DFT results

compound, system, method, H atoms taken up per formula unit
CsCl-type LuIr, element: H, the filling of voids (a learned potential's choice of filling), 3